First-principles data

TM run on L12 VCo3 finished: cell volume (Z = 1) = 42.16 Å³
HSE06 run on Ag1 As1 Li2 S1 Se3 [Cm, No. 8] finished: cell volume (Z = 2) = 374.0 Å³, volume per atom = 23.37 Å³
r²SCAN run on Ho4CSe3 [Cmmm] finished: cell volume = 345.6 Å³, number of atoms in the cell = 16
GGA-PBEsol run on AuCu3-type YPt3 finished: cell volume = 67.00 Å³, number of formula units Z = 1
GGA-PBEsol run on Al1 Ge1 Mo1 [Fmm2, No. 42] finished: cell volume (Z = 4) = 178.5 Å³
r²SCAN run on Mo3Si5Ge [C2] finished: cell volume (Z = 2) = 244.5 Å³
GGA-PBE run on Pb3 S2 Se1 [P3m1, No. 156] finished: cell volume = 219.4 Å³, number of formula units Z = 1
PBE+U run on Co1 Fe1 O4 Y1 [P-1, No. 2] finished: cell volume = 179.1 Å³, number of atoms in the cell = 14, volume per atom = 12.79 Å³